DFT results

With r2SCAN, we obtain for LaTaN2 in Pnma a real part of the dielectric function at 633 nm of 0.16 and a dielectric loss factor ε″ at 633 nm wavelength of 11.

With r2SCAN, we obtain for ScRhP in No. 189 a real part of the dielectric function at 633 nm of 7.2 and a dielectric loss factor ε″ at 633 nm wavelength of 16.

With r2SCAN, we obtain for La₄Ag₃Au in No. 6 a real part of the dielectric function at 633 nm of -8.4 and a dielectric loss factor ε″ at 633 nm wavelength of 13.

With r2SCAN, we obtain for FeCoIr2 in I-4m2 a real part of the dielectric function at 633 nm of 1.9 and a dielectric loss factor ε″ at 633 nm wavelength of 41.

With r2SCAN, we obtain for Sc₂Pd₅Sn in No. 55 a real part of the dielectric function at 633 nm of 4.8 and a dielectric loss factor ε″ at 633 nm wavelength of 22.

With r2SCAN, we obtain for La₂AlSn₂ in No. 71 a real part of the dielectric function at 633 nm of 3.3 and a dielectric loss factor ε″ at 633 nm wavelength of 21.

Calculations on MgZr₂Ga₂ in No. 127 with r2SCAN yield a real part of the dielectric function at 633 nm of -2.8 and a dielectric loss factor ε″ at 633 nm wavelength of 23.

With r2SCAN, we obtain for La₃Pd₇Ga₄ in No. 12 a real part of the dielectric function at 633 nm of -0.87 and a dielectric loss factor ε″ at 633 nm wavelength of 16.

Calculations on Ti₃IrGa₂ in No. 15 with r2SCAN yield a real part of the dielectric function at 633 nm of 5.0 and a dielectric loss factor ε″ at 633 nm wavelength of 26.

Calculations on MgPtGa₅ in No. 123 with r2SCAN yield a real part of the dielectric function at 633 nm of -21 and a dielectric loss factor ε″ at 633 nm wavelength of 26.

Calculations on Zr2Pd8Si in Immm with r2SCAN yield a real part of the dielectric function at 633 nm of 11 and a dielectric loss factor ε″ at 633 nm wavelength of 21.

With r2SCAN, we obtain for Ho2Mo3Si4 in P21/c a real part of the dielectric function at 633 nm of 6.9 and a dielectric loss factor ε″ at 633 nm wavelength of 19.